Computed values

Formula; Symmetry; Case; Theory; Remark; Result
4H-silicon carbide; -; silicon-vacancy pair (Si_C–V_C); HSE06 hybrid DFT; Si_C–v_C can rearrange into a lower defect; "transition level ε(+2/+1) measured from the VBM 1.21 eV; transition level ε(+2/+1) measured down from the CBM 1.93 eV; transition level ε(+1/0) measured from the VBM 1.31 eV; transition level ε(+1/0) measured down from the CBM 1.83 eV; transition level ε(0/−1) measured from the VBM 2.73 eV; transition level ε(0/−1) measured down from the CBM 0.41 eV"
Ba2TeSe2; I4/mmm; substitutional arsenic impurity at the selenium site (As_Se); HSE06 hybrid DFT; -; "transition level ε(+1/0) measured from the VBM 0.32 eV; transition level ε(+1/0) measured down from the CBM 1.65 eV; transition level ε(0/−1) measured from the VBM 0.69 eV; transition level ε(0/−1) measured down from the CBM 1.27 eV"
β-beryllium oxide; -; substitutional carbon impurity at the oxygen site (C_O); HSE06 hybrid DFT; -; "transition level ε(+1/0) measured from the VBM 2.61 eV; transition level ε(+1/0) measured down from the CBM 6.53 eV; transition level ε(0/−1) measured from the VBM 4.29 eV; transition level ε(0/−1) measured down from the CBM 4.85 eV; transition level ε(−1/−2) measured from the VBM 4.84 eV; transition level ε(−1/−2) measured down from the CBM 4.30 eV"
alpha-quartz GeO2; P3121; N on O's site next to Si on Ge's site; HSE06 hybrid DFT; -; "transition level ε(+1/0) measured from the VBM 1.58 eV; transition level ε(+1/0) measured down from the CBM 3.88 eV; transition level ε(0/−1) measured from the VBM 3.63 eV; transition level ε(0/−1) measured down from the CBM 1.83 eV"
Au(SeO3)Cl; P-1; S on Cl's site, site 2i at 0.27 0.2 0.43; HSE06 hybrid DFT; -; "transition level ε(+1/0) measured from the VBM 1.25 eV; transition level ε(+1/0) measured down from the CBM 1.51 eV; transition level ε(0/−1) measured from the VBM 2.52 eV; transition level ε(0/−1) measured down from the CBM 0.23 eV"
Sr2ZnWO6; P21/c; Al on Zn's site; HSE06 hybrid DFT; "further charges may be stable; The perfect crystal gains by a distortion that a defect or a carrier set off in another calculation, so it is probably unstable at 0 K, and these numbers are for the undistorted form"; "transition level ε(+1/0) measured from the VBM 3.93 eV; transition level ε(+1/0) measured down from the CBM 0.65 eV"
a-Al2O3; -; titanium interstitial (Ti_i), ⟨…⟩ over sites; HSE06 hybrid DFT; "this method failed its lab check; a learned potential made the glass"; "transition level ε(+3/+2) measured from the VBM 3.01 eV; transition level ε(+3/+2) measured down from the CBM 2.46 eV; transition level ε(+2/+1) measured from the VBM 4.14 eV; transition level ε(+2/+1) measured down from the CBM 1.33 eV; transition level ε(+1/0) measured from the VBM 4.60 eV; transition level ε(+1/0) measured down from the CBM 0.87 eV"
quartz (silica); P3_221; phosphorus-vacancy pair (P_Si–V_O); PBE0; "P_Si–v_O(+3) may not be converged; the host may rearrange around P_Si–v_O(+2)"; transition level ε(+3/+2) measured from the VBM 1.37 eV
Li2Pt(IO3)6; P3; substitutional sulfur impurity at the oxygen site (S_O), Wyckoff position 3d (0.53, 0.39, 0.32); r²SCAN with HSE06 band edges; further charges may be stable; "transition level ε(+2/0) measured from the VBM 1.66 eV; transition level ε(+2/0) measured down from the CBM 1.88 eV"
chalcopyrite silver gallium selenide; I-42d; substitutional silicon impurity at the gallium site (Si_Ga); r²SCAN with HSE06 band edges; further charges may be stable; "transition level ε(+1/0) measured from the VBM 1.39 eV; transition level ε(+1/0) measured down from the CBM 0.01 eV"
Sr2Bi2O2S3; C2/m; substitutional lithium impurity at the strontium site (Li_Sr); r²SCAN with HSE06 band edges; -; "transition level ε(0/−1) measured from the VBM 0.01 eV; transition level ε(0/−1) measured down from the CBM 2.07 eV"
LiGeBO4; I-4; hydrogen interstitial (H_i); r²SCAN with HSE06 band edges; -; "transition level ε(+1/−1) measured from the VBM 4.72 eV; transition level ε(+1/−1) measured down from the CBM 2.07 eV"
cadmium tetraphosphide; P2_1/c; substitutional oxygen impurity at the phosphorus site (O_P), 4e Wyckoff site, (x, y, z) = (0.26, 0.21, 0.75); DD-RSH-CAM; -; "transition level ε(+1/−1) measured from the VBM 0.37 eV; transition level ε(+1/−1) measured down from the CBM 0.61 eV"
Lu3ScO6; R-3; hydrogen interstitial (H_i); DD-RSH-CAM; -; "transition level ε(+1/−1) measured from the VBM 4.75 eV; transition level ε(+1/−1) measured down from the CBM 2.56 eV"
diamond (carbon); -; aluminum-hydrogen pair (Al_C–H_i); HSE06 hybrid DFT; -; "transition level ε(0/−1) measured from the VBM 4.40 eV; transition level ε(0/−1) measured down from the CBM 0.90 eV; transition level ε(−1/−2) measured from the VBM 4.89 eV; transition level ε(−1/−2) measured down from the CBM 0.41 eV"
HZO; Pc; fluorine-silicon pair (F_O–Si_Hf), ordered mixed crystal; HSE06 hybrid DFT; -; "transition level ε(+1/−1) measured from the VBM 5.02 eV; transition level ε(+1/−1) measured down from the CBM 0.56 eV"